Simulation summary

At the LDA level, Al2Ru in P4/mmm shows a conventional cell volume (Z = 2) of 80.76 Å³.
At the MACE-MPA-0 (machine-learned potential) level, Ti2TaAl3 in P2/m shows a unit cell volume of 97.48 Å³, a number of formula units Z of 1 and a volume per atom of 16.25 Å³.
At the MACE-MPA-0+D3(BJ) (machine-learned potential) level, MgCd5Te6 in R3 shows a unit cell volume (hexagonal axes) of 1255 Å³, a number of formula units Z of 3 and a volume per atom of 34.85 Å³.
At the r²SCAN level, La2Ir3CuSb4 in P-4m2 shows a cell volume V of 219.6 Å³ and a number of atoms in the cell of 10.
According to r²SCAN+rVV10, W2VTe4Se2 in P3m1 has a volume of the unit cell of 222.3 Å³ and a number of atoms in the cell of 9.
According to r²SCAN, Pt8Zn2Al in C2/m has a cell volume (22 atoms) of 325.8 Å³.
According to PET-OMat-S (machine-learned potential), LaPd2In in P6_3/mmc has a cell volume V of 179.3 Å³, a number of atoms in the cell of 8 and a volume per atom of 22.41 Å³.
According to MACE-MPA-0 (machine-learned potential), LiBiO3 in R3c has a cell volume (hexagonal axes) of 363.2 Å³ and a number of atoms in the cell of 30.